DFT results

orthorhombic CaNbO<sub>3</sub>, neutral point defect V<sub>O</sub> | r²SCAN | ΔM<sub>tot</sub> per vacancy 2.16 μB
magnesium vanadium sulfide (Mg<sub>2</sub>VS<sub>3</sub>) (P-3m1), neutral point defect Vac<sub>V</sub> | r2SCAN+rVV10 | ΔM<sub>tot</sub> per vacancy -4.44 μB
hafnium zirconium niobium nitride (Hf<sub>3</sub>Zr<sub>2</sub>Nb<sub>3</sub>N<sub>8</sub>) (Cmme), neutral point defect V<sub>N</sub> | r²SCAN | ΔM<sub>tot</sub> per vacancy 0.00 μB